CoGa (space group R-3m); DFT-PBEsol; volume of the conventional unit cell (hexagonal axes, 6 atoms): 72.67 Å³; volume per atom: 12.11 Å³
SiGe (space group P-3m1); DFT (r2SCAN); unit cell volume (8 atoms): 170.3 Å³